First-principles data

Within PBEsol, chalcopyrite CuGaTe2 (I-42d) (+1.5% uniaxial strain along [110]) is found to have an energy relative to the unstrained cell of 1.345 meV/atom and a uniaxial stress, positive in tension of 1.068 GPa.